Computed values

[r²SCAN] tetragonal RbPd2Tl2 [I4/mmm]: magnetic moment per atom = 0.00 μB per atom